Calculated properties

Calculations on Sr3Zr2PbO9 [P-3m1] with DFT-LDA (remark: doubtful: it includes the strain energy of another functional's geometry) yield a formation energy from the elements of -3.07 eV per atom. With r²SCAN, we obtain for Dy3Ga5 [Pnma] a formation energy from the elements of -0.75 eV per atom. Calculations on Sr2YBiO6 [C2/m] with DFT-LDA yield a formation energy from the elements of -2.92 eV per atom. Calculations on aluminum monoxycarbide [I-42d] with r²SCAN yield a formation energy from the elements of -1.41 eV per atom. Calculations on Hf6CN5 [C2/m] with r²SCAN yield a formation energy from the elements of -1.79 eV per atom. Calculations on Ba3IrAu [R3] with optB86b-vdW yield a formation energy from the elements of -0.41 eV per atom. Calculations on Hf2VN4 [P63/mmc] with r²SCAN yield a formation energy from the elements of -1.57 eV per atom. Calculations on W3Nb [Pm-3n] with MACE-MPA-0 (machine-learned potential) yield a formation energy from the elements of 0.20 eV per atom. Calculations on Cu4CdHgI8 [Amm2] with DFT-LDA (remark: doubtful: it includes the strain energy of another functional's geometry) yield a formation energy from the elements of -0.51 eV per atom. With r2SCAN+D3(BJ), we obtain for Ga3Al2P3Sb2 [Imm2] a formation energy from the elements of -0.41 eV per atom. With r2SCAN+rVV10, we obtain for C16H14N2O3 [P-1] a formation energy from the elements of -0.16 eV per atom. With GGA-PBEsol, we obtain for Mg6AlGe [P4/mmm] a formation energy from the elements of -0.05 eV per atom.